DFT results

Nd5Sb3 [P63/mcm]
functional: r2SCAN+rVV10
orbital-resolved DOS at EF for Nd 5d (eV⁻¹ per Nd atom): 1.20
orbital-resolved DOS at EF for Sb 5s (eV⁻¹ per Sb atom): 0.006
orbital-resolved DOS at EF for Sb 5p (eV⁻¹ per Sb atom): 0.092

cadmium diarsenide [I4₁22, No. 98], mobile electrons
functional: PBEsol on HSE06 bands + SOC
total density-of-states effective mass at 300 K: 0.29 m0
band-edge effective density of states at T = 300 K: 0.40 ×10¹⁹ per cm³
modeled Seebeck coefficient at a carrier concentration of 1 × 10¹⁸ cm⁻³ and 300 K: -340 uV/K
highest model-predicted power factor (PF) at 300 K: 17 μW/(cm K²)
high-frequency dielectric constant ε∞: 13.2
static relative permittivity: 19.3

RbGa3Te4 [Cm]
functional: r2SCAN+rVV10
atomic volume: 34.1 Å³ per atom

Eu(CH₃ON)₂(HCO₂)₃ [C2, No. 5]
functional: r2SCAN meta-GGA
electron DOS mass mde: 10 m0
CB effective density of states at 300 K: 7.9e+20 cm⁻³
gap to the next-higher conduction band in the same spin channel: 4.41 eV
absolute energy difference between the majority- and minority-spin conduction band edges: 3.87 eV
hole eff. mass: 10 m0
hole DOS effective mass: 8.0 m0

ordered Mg₀.₅Cd₀.₅Sc [P4/mmm, No. 123]
functional: HSE06 hybrid DFT
second-order elastic constant C13: 58.73 GPa
second-order elastic constant C33: 72.47 GPa
second-order elastic constant C44: 68.75 GPa
Poisson's ratio (Voigt–Reuss–Hill average): 0.289
longitudinal sound speed in the polycrystalline material: 4.897 km/s
vt (polycrystal): 2.666 km/s

Sr₅SnS₆ [C2/m, No. 12]
functional: r2SCAN+rVV10
average QTAIM charge of Sr: 1.52 e
average QTAIM charge of Sn: 1.05 e
average QTAIM charge of S: -1.44 e

Tb₅Ni₂In₄ [Pbam, No. 55]
functional: r2SCAN meta-GGA
electric field gradient Vzz at Ni: 6.26 ×10²¹ V/m²
Ni-site field-gradient asymmetry parameter: 0.39
absolute value of eQV_zz/h at the nickel nucleus: 24.5 MHz
highest pure quadrupole resonance frequency of nickel: 12.6 MHz

In2Ta3Te6 [R32]
functional: r2SCAN+rVV10
orbital-resolved DOS at EF for In 5s (eV⁻¹ per In atom): 0.046
orbital-resolved DOS at EF for In 5p (eV⁻¹ per In atom): 0.15
orbital-resolved DOS at EF for Ta 5d (eV⁻¹ per Ta atom): 0.96
orbital-resolved DOS at EF for Te 5s (eV⁻¹ per Te atom): 0.008
orbital-resolved DOS at EF for Te 5p (eV⁻¹ per Te atom): 0.083

ordered CdTe₀.₅S₀.₅ [P-4m2, No. 115], hole carriers
functional: r2SCAN + SOC
remark: The undoped crystal's own electrons and holes change the coefficient by 10 μV/K or more up to 10¹⁸ per cm³ at 900 K, and the second set's often at heavier doping and lower temperature too. Those values hang on the gap, and on giving electrons and holes the same relaxation time. r2SCAN usually makes a gap too narrow. HSE06 gives these bands a gap of 1.15 eV
maximum PF/τ at 300 K: 10 ×10¹⁰ W/(m K² s)
maximum PF/τ at 600 K: 38 ×10¹⁰ W/(m K² s)
maximum PF/τ at 900 K: 65 ×10¹⁰ W/(m K² s)

SrBiGaTiO6 [R3]
functional: r2SCAN+U
atomic volume: 12.2 Å³ per atom

yttrium lanthanum aluminum oxide glass (La/(Y+La+Al) = 0.08, Al/(Y+La+Al) = 0.06)
functional: r2SCAN with HSE06's shift
remark: a learned potential made the glass
calculated optical band gap Eg from the Tauc plot: 5.261 eV
refractive index at a wavelength of 633 nm: 1.978

SrCrO4 [Cmcm]
functional: r2SCAN shifted to the HSE06 gap
n∞: 1.96
high-frequency dielectric constant ε∞: 3.86
RI at 589 nm: 2.03
long-wavelength refractive-index anisotropy: 0.082
589 nm birefringence: 0.093
Vd: 19
measured: SrCrO4 (P21/c): refractive index = 2.01

ordered Hf₀.₂₅Zr₀.₇₅P [P-3m1, No. 164], +3.38% shear deformation between [11-20] and [1-100]
functional: N12
density of states within about 0.4 eV of the Fermi energy: 0.300 states/eV per atom

Mg₂PdAu₄ [I4/mmm, No. 139]
functional: r2SCAN meta-GGA
Pd 4d electron count per atom (filled states): 9.5
occupied Pd 4d band center relative to the Fermi level: -2.98 eV
Au 5d electron count per atom (filled states): 9.8
occupied Au 5d band center relative to the Fermi level: -4.81 eV

K₂CoCl₂F₂ [C2/m, No. 12]
functional: HSE06 hybrid DFT
largest magnitude of the magnetisation integrated over one Co-centred atomic sphere: 2.55 μB

NaEuAsS4 [Ama2], (011) surface, ending in Na over 2 S and, on the other side, ending in As over S
functional: r2SCAN meta-GGA
average surface energy of the two slab faces: 0.27 J/m2
mean tensile surface stress averaged over in-plane directions: 1.3 N/m

tau-manganese aluminum, Ge_{Al}, 1/16 substitution
functional: PBEsol+DMFT
largest screened d-shell local moment in the paramagnetic phase: 2.535 μB
largest instantaneous d-electron local moment: 2.950 μB

Mg₂Pd₉Ag [P4/mmm, No. 123]
functional: r2SCAN meta-GGA
resistivity–mean free path product along the worst axis: 10.7 ×10⁻¹⁶ Ω m²

GaNbVO6 [P42nm]
functional: r2SCAN+U
valence-band hole effective mass within the ab plane: 10 m0

HfTa₅ [Cmmm, No. 65]
functional: r2SCAN meta-GGA
R at λ = 450 nm: 38 %
R at λ = 550 nm: 39 %
R at λ = 633 nm: 65 %
R at λ = 650 nm: 69 %

BaSr₂Ca₃ [P4/mmm, No. 123], under biaxial strain of -2% in the (100) plane
functional: DFT (PBEsol)
atomic volume: 46.9 Å³ per atom

double perovskite Ba₂NiMoO₆, (1 1 0) slab
functional: r2SCAN+U+rVV10
VBM depth below vacuum: 5.74 eV

CsNaPdH₂ [I4mm, No. 107]
functional: r2SCAN meta-GGA
calculated energy band gap: 0.62 eV

hexagonal C (0001)/BaNiF₆ (11-20)
functional: r2SCAN+rVV10
shortest interatomic distance across the interface: 2.68 angstrom
dipole potential step across the interface: -3.08 eV